First-principles data

Compound & Space group & Method & Result \\
\hline
half-Heusler NiPbTi & F-43m & DFT (r2SCAN) & average Bader volume of Ti 11.7 Å3; average Bader volume of Ni 16.6 Å3; average Bader volume of Pb 25.8 Å3 \\
monoclinic AuCa3Zn & C2/m & DFT (r2SCAN) & average Bader volume of Ca 21.0 Å3; average Bader volume of Au 45.3 Å3; average Bader volume of Zn 38.2 Å3 \\